{"formula": "Zr2SiN4", "sg": "Fd-3m", "xc": "r2SCAN meta-GGA", "unit cell volume [Å³]": 661.4, "number of formula units Z": 8, "volume per atom [Å³]": 11.81}
{"formula": "MnNiSn", "sg": "#63", "xc": "DFT (PBEsol)", "volume of the unit cell [Å³]": 172.3, "number of atoms in the cell": 12, "volume per atom [Å³]": 14.36}
{"formula": "CaGe₂Sn₃O₆", "sg": "#8", "xc": "DFT (PBE)", "unit cell volume (Z = 2) [Å³]": 439.2}
{"formula": "BAlSb2", "sg": "R3m", "xc": "DFT (PBE)", "volume of the conventional unit cell (hexagonal axes) [Å³]": 289.7, "number of formula units Z": 3}
{"formula": "RbOH·3H₂O", "sg": "#1", "xc": "r2SCAN+rVV10", "unit cell volume [Å³]": 216.5, "number of atoms in the cell": 24}
{"formula": "HfS2", "sg": "R-3m", "xc": "r2SCAN+D3(BJ)+SOC", "unit cell volume (hexagonal axes, Z = 3) [Å³]": 205.4, "volume per atom [Å³]": 22.82}
{"formula": "ilmenite-type MnNiO₃", "sg": "#148", "xc": "MS1", "cell volume (hexagonal axes) [Å³]": 282.1, "number of formula units Z": 6}
{"formula": "forsterite (magnesium orthosilicate)", "sg": "#62", "xc": "r2SCAN meta-GGA", "conventional cell volume [Å³]": 287.6, "number of formula units Z": 4, "volume per atom [Å³]": 10.27}
{"formula": "AgAu₅AlSn", "sg": "#160", "xc": "PBE+D3(BJ)", "conventional cell volume (hexagonal axes, Z = 3) [Å³]": 428.3}
{"formula": "Nb₂CSe₂", "sg": "#166", "xc": "r2SCAN+D4", "volume of the unit cell (hexagonal axes) [Å³]": 263.1, "number of atoms in the cell": 15}
{"formula": "MoCr3O8", "sg": "Cmmm", "xc": "DFT (PBE)", "cell volume (Z = 2) [Å³]": 245.7}
{"formula": "Ra₂MgWO₆", "sg": "#225", "xc": "r2SCAN meta-GGA", "unit cell volume [Å³]": 560.0, "number of atoms in the cell": 40}
{"formula": "C₁₆H₄Cl₄N₄", "sg": "#2", "xc": "rVV10", "cell volume [Å³]": 347.2, "number of formula units Z": 1, "volume per atom [Å³]": 12.40}
{"formula": "KP₆", "sg": "#221", "xc": "r2SCAN meta-GGA", "conventional cell volume (7 atoms) [Å³]": 225.2, "volume per atom [Å³]": 32.18}
{"formula": "AuAlTe2", "sg": "I-42d", "xc": "r2SCAN+SOC", "unit cell volume (16 atoms) [Å³]": 478.2}
{"formula": "yttrium metaborate (YB₃O₆)", "sg": "#60", "xc": "r2SCAN+rVV10", "unit-cell volume [Å³]": 384.8, "number of formula units Z": 4}
{"formula": "Mg₆SSe₂Te₃", "sg": "#6", "xc": "r2SCAN meta-GGA", "volume of the unit cell (Z = 1) [Å³]": 348.9}
{"formula": "K4ZnAs2", "sg": "R-3m", "xc": "rev-vdW-DF2", "unit cell volume (hexagonal axes) [Å³]": 765.3, "number of formula units Z": 3}
{"formula": "Sr₂BiFeO₆", "sg": "#14", "xc": "r2SCAN meta-GGA", "volume of the unit cell (Z = 2) [Å³]": 264.4}
{"formula": "AsS2", "sg": "C2/m", "xc": "MACE-MPA-0+D3(BJ) (machine-learned potential)", "unit cell volume (24 atoms) [Å³]": 535.4}
{"formula": "Sr6Nb4O15", "sg": "C2/c", "xc": "r2SCAN meta-GGA", "unit-cell volume [Å³]": 1383, "number of atoms in the cell": 100, "volume per atom [Å³]": 13.83}
{"formula": "K₂PbBiSb", "sg": "#46", "xc": "HSE06 hybrid DFT", "volume of the unit cell [Å³]": 868.0, "number of atoms in the cell": 20, "volume per atom [Å³]": 43.40}
{"formula": "RbSnCl₂I", "sg": "#2", "xc": "MACE-MPA-0 (machine-learned potential)", "unit-cell volume [Å³]": 400.9, "number of formula units Z": 2}
{"formula": "ordered In₀.₂Ga₀.₈P₀.₂Sb₀.₈", "sg": "#82", "xc": "DFT (PBEsol)", "volume of the unit cell [Å³]": 551.6, "number of atoms in the cell": 20}